When Ru3GaC (#221) is calculated with AM05, the unit cell volume (5 atoms) is 62.59 Å³.

When Zn2SiO4 (I-42d) is calculated with r²SCAN, the unit-cell volume (Z = 4) is 316.7 Å³.

We ran EAM (force field) on FeAu7 (#229) and found that its conventional cell volume (16 atoms) is 261.5 Å³ and its volume per atom is 16.35 Å³.

When CdScRhPt (#216) is calculated with GGA-PBEsol, the unit-cell volume (16 atoms) is 261.3 Å³.

We ran r2SCAN+rVV10 on Mg(OH)Cl (#186) and found that its unit cell volume (Z = 2) is 100.4 Å³.

We ran r²SCAN on BaNiH3 (#194) and found that its unit cell volume (Z = 2) is 125.6 Å³ and its volume per atom is 12.56 Å³.

We ran OFR2 on LaCuZnGa2 (#119) and found that its unit cell volume is 183.9 Å³, its number of formula units Z is 2 and its volume per atom is 18.39 Å³.

We ran r²SCAN on PuGe2 (#15) and found that its conventional cell volume is 262.2 Å³ and its number of atoms in the cell is 12.

When MnPdNi6 (#123) is calculated with LDA (remark: doubtful), the cell volume V is 85.89 Å³ and the number of formula units Z is 1.

We ran MACE-MPA-0 (machine-learned potential) on Hg3Zn5S6Te2 (#156) and found that its unit cell volume is 399.9 Å³ and its number of atoms in the cell is 16.

When Mg17GaAl11 (#8) is calculated with r²SCAN, the cell volume V (58 atoms) is 1141 Å³ and the volume per atom is 19.67 Å³.

When CaSc2TiO6 (R-3) is calculated with BLYP, the unit cell volume (hexagonal axes, Z = 3) is 417.7 Å³.

We ran PET-OMat-S (machine-learned potential) on Li3Cu (#221) and found that its unit-cell volume (Z = 1) is 60.16 Å³.

We ran HSE on La3ScPt4 (#123) and found that its unit cell volume (8 atoms) is 181.3 Å³ and its volume per atom is 22.66 Å³.

We ran r²SCAN on trirutile-type LiNbMoO6 and found that its conventional cell volume is 201.8 Å³ and its number of formula units Z is 2.

We ran PET-OMat-S (machine-learned potential) on Co2Cd2N (#65) (remark: not the ground state) and found that its unit cell volume (Z = 2) is 139.1 Å³.

When Ag3CuNi2Sn2 (#115) is calculated with SevenNet-0 (machine-learned potential), the unit-cell volume (Z = 1) is 129.5 Å³.

We ran HSE on Li2Cu5Si4O14 (#2) and found that its cell volume V (25 atoms) is 277.2 Å³.

We ran r2SCAN+rVV10 on NaZnP (#129) and found that its conventional cell volume (Z = 2) is 110.0 Å³.

We ran HSE06+D3 on Sb4Se3Te3 (#8) and found that its unit cell volume is 594.2 Å³ and its number of atoms in the cell is 20.

When nevskite (BiSe) is calculated with SevenNet-l3i5+D3(BJ) (machine-learned potential), the conventional cell volume is 350.3 Å³ and the number of atoms in the cell is 12.

We ran r2SCAN+rVV10 on Os2O2Br5 (Cmmm) and found that its conventional cell volume (Z = 2) is 430.9 Å³ and its volume per atom is 23.94 Å³.

When K2PdBr2F2 (#25) is calculated with r2SCAN+rVV10, the volume of the conventional unit cell (Z = 1) is 168.5 Å³ and the volume per atom is 24.07 Å³.

We ran PET-OMat-S (machine-learned potential) on In4GaBP6 (#21) and found that its cell volume V is 539.7 Å³ and its number of formula units Z is 2.

When L10 TiRh is calculated with r2SCAN0, the cell volume V (2 atoms) is 29.00 Å³ and the volume per atom is 14.50 Å³.

We ran LDA on infinite-layer CaCuO2 and found that its unit-cell volume is 44.44 Å³ and its number of atoms in the cell is 4.

When ZrCuAl4 (Cmme) is calculated with GGA-PBEsol, the cell volume (Z = 4) is 409.7 Å³.

When BiCu16Zn7AlGe7S32 (#111) is calculated with B3LYP, the unit cell volume is 1294 Å³ and the number of formula units Z is 1.

We ran r²SCAN on In24TaV7O56 (#42) and found that its unit cell volume (352 atoms) is 4249 Å³.

When BaSr3O3 (#44) is calculated with MACE-MPA-0 (machine-learned potential), the conventional cell volume (Z = 4) is 811.1 Å³ and the volume per atom is 28.97 Å³.

We ran GGA-PBEsol on Mg2Zn3SSe4 (#160) and found that its volume of the conventional unit cell (hexagonal axes, 30 atoms) is 693.2 Å³.

When Ag2GeO3 (#9) is calculated with r²SCAN, the conventional cell volume (24 atoms) is 359.4 Å³.